{"formula": "KNbSi3O9", "sg": "P-6c2, hexagonal", "xc": "a learned potential, harmonic, on a structure that the potential relaxed and DFT didn't", "ratio of the lowest phonon gap's upper edge to its lower (1 if there is no gap) by a learned potential": 1.07, "zero-point energy by a learned potential [meV per atom]": 90.5, "vibrational entropy at 298 K by a learned potential [J/(mol K)]": 232}